First-principles data

When triclinic InSb2Se [P-1] is calculated with DFT-PBEsol, the unit-cell volume (Z = 2) is 245.3 Å³. We ran DFT-PBEsol on orthorhombic ThReB4 [Cmmm] and found that its volume of the unit cell is 262.0 Å³, its number of formula units Z is 4 and its volume per atom is 10.92 Å³.